Computed values

compound & symmetry & case & functional & remark & result \\
\hline
ordered Mg0.25Cd0.75Te & Amm2 & antisite cadmium on the tellurium sublattice, site 4d at 0 0.25 0.88 & HSE06 & further charges may be stable & (+2/0) level relative to the valence band maximum 1.18 eV; (+2/0) level's depth below the conduction band minimum 0.73 eV; (0/-1) level relative to the valence band maximum 1.87 eV; (0/-1) level's depth below the conduction band minimum 0.05 eV \\
amorphous indium-oxygen (40 at.% In and 60 at.% O) & - & carbon incorporated on the oxygen site, mean over sites & r2SCAN & the same calculation in HSE06 failed its lab check; a learned potential made the glass; only 1 of 6 sites gave a value & (+2/0) level relative to the valence band maximum 2.08 eV \\
monoclinic hafnium oxide & - & strontium incorporated on the hafnium sublattice paired with sulfur incorporated on the oxygen sublattice & PBE0 & - & (+2/0) level relative to the valence band maximum 2.47 eV; (0/-2) level relative to the valence band maximum 3.00 eV \\
digallium pentatelluride & Cmc21 & arsenic incorporated on the tellurium sublattice, site 4a at 0 0.24 0.27 & DD-RSH-CAM & further charges may be stable & (+1/-1) level relative to the valence band maximum 0.14 eV; (+1/-1) level's depth below the conduction band minimum 1.14 eV \\
ZnCdMg2O4 & I-42m & lithium incorporated on the zinc sublattice & HSE06 & further charges may be stable & (+1/0) level relative to the valence band maximum 0.42 eV; (+1/0) level's depth below the conduction band minimum 2.57 eV; (0/-1) level relative to the valence band maximum 0.73 eV; (0/-1) level's depth below the conduction band minimum 2.26 eV \\
Bi6Ti3TeO18 & P1 & O vacancy, site 1a at 0.39 0.04 0.91 & HSE06 & further charges may be stable & (+2/0) level relative to the valence band maximum 3.20 eV; (+2/0) level's depth below the conduction band minimum 0.54 eV \\
amorphous indium-gallium-zinc-oxygen (14.3 at.% In, 14.3 at.% Ga, 14.3 at.% Zn and 57.1 at.% O) & - & cobalt incorporated on the gallium site, mean over sites & HSE06 & this method failed its lab check; a learned potential made the glass & (+1/0) level relative to the valence band maximum 0.76 eV; (+1/0) level's depth below the conduction band minimum 1.93 eV; (0/-1) level relative to the valence band maximum 2.20 eV; (0/-1) level's depth below the conduction band minimum 0.49 eV \\
BaZn2As2O8 & P21/c & nitrogen incorporated on the oxygen sublattice, site 4e at 0.24 0.08 0.82 & DD-RSH-CAM & - & (+1/0) level relative to the valence band maximum 2.75 eV; (+1/0) level's depth below the conduction band minimum 5.11 eV; (0/-1) level relative to the valence band maximum 4.90 eV; (0/-1) level's depth below the conduction band minimum 2.95 eV \\
aluminum nitride & - & zirconium incorporated on the aluminum sublattice paired with gallium incorporated on the aluminum sublattice & PBE0 & - & (+1/0) level relative to the valence band maximum 5.00 eV; (0/-1) level relative to the valence band maximum 5.67 eV \\
HfSiO4 & I41/amd & P on Si's site next to Ti on Hf's site & HSE06 & P_Si–Ti_Hf(-5) may not be converged & (-3/-5) level relative to the valence band maximum 6.93 eV; (-3/-5) level's depth below the conduction band minimum 0.31 eV \\
rutile GeO2 & P42/mnm & interstitial Ge & r2SCAN with HSE06 band edges & further charges may be stable & (+4/+2) level relative to the valence band maximum 2.39 eV; (+4/+2) level's depth below the conduction band minimum 1.35 eV; (+2/+1) level relative to the valence band maximum 3.65 eV; (+2/+1) level's depth below the conduction band minimum 0.09 eV; (+1/0) level relative to the valence band maximum 3.71 eV; (+1/0) level's depth below the conduction band minimum 0.02 eV \\
ZrCuSiAs-type ZnLaAsO & - & antisite arsenic on the oxygen sublattice & HSE06 & - & (+1/-1) level relative to the valence band maximum 0.62 eV; (+1/-1) level's depth below the conduction band minimum 0.69 eV \\